Calculated properties

According to r²SCAN, the (221) facet of orthorhombic Sr3CaO4 in Cmmm, #65 (top layer Sr2O2, then SrCaO2 and, on the other side, top layer SrCaO2, then Sr2O2) has a mean surface energy of 1.00 J/m², a filled surface states above valence top of 0.31 eV, an empty surface states below conduction bottom of 0.72 eV and a mean tensile surface stress averaged over directions of 0.7 N/m. According to r²SCAN+rVV10, the (001) facet of tetragonal CuInGeSe4 in I-4, #82 (top layer half a layer of Ge, then 2 Se) has a mean surface energy of 0.60 J/m² and a mean tensile surface stress averaged over directions of 0.9 N/m. At the r²SCAN+rVV10 level, the (111) surface of antiperovskite Ba3SnO in Pm-3m (ending in O over Ba3Sn and, on the other side, ending in Ba3Sn over O) shows a mean surface energy of 0.89 J/m² and a mean tensile surface stress averaged over directions of 0.1 N/m. According to r²SCAN, the (0001) surface of MnCo3Ga2 in P-3m1 (ending in Ga over Co and Ga and, on the other side, ending in Co over Ga) has a mean surface energy of 1.88 J/m² and a mean tensile surface stress averaged over directions of 1.3 N/m. According to r²SCAN, the (111) facet of cubic Ni2VAl in Fm-3m, #225 (top layer V, then Ni and, on the other side, top layer Ni, then Al) has a mean surface energy of 2.55 J/m² and a mean tensile surface stress averaged over directions of 1.6 N/m. According to r²SCAN, the (001) surface of Cd2GeSiP4 in I-4 (ending in half a plane of P over CdSi and, on the other side, ending in half a plane of P over CdGe) has a mean surface energy of 0.96 J/m², a filled surface states above valence top of 0.28 eV, an empty surface states below conduction bottom of 0.56 eV and a mean tensile surface stress averaged over directions of 1.4 N/m. According to r²SCAN, the (110) facet of tetragonal Ca5Au3 in I4/mcm, #140 (top layer Ca4Au2, then Au and, on the other side, top layer Au, then 2 Ca) has a mean surface energy of 0.75 J/m² and a mean tensile surface stress averaged over directions of 0.2 N/m. According to r²SCAN, the (100) facet of cubic Sr21In8Pb7 in Fm-3m, #225 (top layer half a layer of Sr, then 4 Sr and 4 In and, on the other side, top layer half a layer of Sr, then Sr5Pb5) has a mean surface energy of 0.66 J/m² and a mean tensile surface stress averaged over directions of 0.2 N/m. At the r²SCAN level, the (001) facet of orthorhombic Ba2Si5N8 in Pmn21, #31 (top layer Si, then Ba and, on the other side, top layer Si, then BaN2) shows a mean surface energy of 2.01 J/m² and a mean tensile surface stress averaged over directions of 0.8 N/m. According to r²SCAN, the (110) surface of Ta3Cr3C in Fd-3m (ending in Ta2Cr3C over Cr and, on the other side, ending in Cr over 2 Ta) has a mean surface energy of 3.42 J/m² and a mean tensile surface stress averaged over directions of 3.2 N/m. According to r²SCAN, the (211) surface of LaCu7O12 in Im-3 (ending in O over LaCu (out of LaCu3), O, O and O and, on the other side, ending in O over 2 Cu (out of LaCu3) and O) has a mean surface energy of 1.39 J/m² and a mean tensile surface stress averaged over directions of 0.8 N/m. According to r²SCAN, the (110) facet of cubic Sr4Ir6O19 in I23, #197 (top layer 0.5 Sr (out of SrO2), then IrO2, 3 O, 2 Ir, 3 O, IrO2, SrO2 and Ir and, on the other side, top layer Sr0.5O2 (out of SrO2), then Ir) has a mean surface energy of 1.26 J/m² and a mean tensile surface stress averaged over directions of 0.4 N/m. At the r²SCAN level, the (100) facet of orthorhombic Sc2RhB6 in Pbam, #55 (top layer ScB, then B and, on the other side, top layer B, then B and Rh) shows a mean surface energy of 2.93 J/m² and a mean tensile surface stress averaged over directions of 1.6 N/m. At the r²SCAN level, the (10-11) facet of hexagonal Sc3As2Te in P63/mmc, #194 (top layer Te (out of AsTe), then Sc (out of 3 Sc), Sc, As (out of AsTe), Sc, As, AsTe and 3 Sc and, on the other side, top layer Sc, then As, Te (out of AsTe), 2 Sc (out of 3 Sc), Sc, As (out of AsTe) and As) shows a mean surface energy of 1.01 J/m² and a mean tensile surface stress averaged over directions of 1.1 N/m. At the r²SCAN level, the (310) facet of cubic Ba3Ta4O12 in Im-3m, #229 (top layer BaTa2O2, then 4 O and, on the other side, top layer 4 O, then Ba2Ta2O2) shows a mean surface energy of 1.26 J/m² and a mean tensile surface stress averaged over directions of 2.1 N/m. At the r²SCAN level, the (010) facet of monoclinic NiSi3P3 in P21, #4 (top layer half a layer of Si, then P and, on the other side, top layer half a layer of Si, then Si and 2 Si) shows a mean surface energy of 0.74 J/m² and a mean tensile surface stress averaged over directions of 0.7 N/m. At the r²SCAN level, the (001) surface of Tb4Fe3B6 in C2/m (ending in Fe over 2 Tb and, on the other side, ending in 2 Tb over Fe) shows a mean surface energy of 1.10 J/m² and a mean tensile surface stress averaged over directions of 0.7 N/m. At the r²SCAN level, the (010) facet of monoclinic Cu2SnS3 (top layer S, then 2 Cu and, on the other side, top layer CuSnS2, then CuSnS2) shows a mean surface energy of 0.44 J/m² and a mean tensile surface stress averaged over directions of 0.5 N/m. At the r²SCAN+rVV10 level, the (110) facet of monoclinic Cd2Sn2Sb3As in C2, #5 (top layer Sb, then Cd and, on the other side, top layer Cd, then As) shows a mean surface energy of 0.61 J/m² and a mean tensile surface stress averaged over directions of 1.0 N/m. At the r²SCAN level, the (110) facet of orthorhombic Mg2Rh3Zn in Cmmm, #65 (top layer Rh, then Mg, Rh and Zn and, on the other side, top layer Mg, then Rh and Zn) shows a mean surface energy of 1.90 J/m² and a mean tensile surface stress averaged over directions of 1.5 N/m. At the r²SCAN level, the (101) surface of LaCoSi3 in I4mm (ending in La over Si and, on the other side, ending in Si over Si and Co) shows a mean surface energy of 1.48 J/m² and a mean tensile surface stress averaged over directions of 1.9 N/m. According to r²SCAN, the (021) surface of NiAuF in Cmc21 (ending in half a plane of Au over F and, on the other side, ending in half a plane of Au over Au and Ni) has a mean surface energy of 0.77 J/m² and a mean tensile surface stress averaged over directions of 1.1 N/m. According to r²SCAN+rVV10, the (100) facet of cubic AgCr2Te4 in Fd-3m, #227 (top layer half a layer of Ag, then 2 Te) has a mean surface energy of 0.71 J/m² and a mean tensile surface stress averaged over directions of 0.5 N/m. At the r²SCAN level, the (100) facet of L21 Rh2CuSn (top layer 2 Rh, then CuSn and, on the other side, top layer CuSn, then 2 Rh) shows a mean surface energy of 2.26 J/m² and a mean tensile surface stress averaged over directions of 1.3 N/m.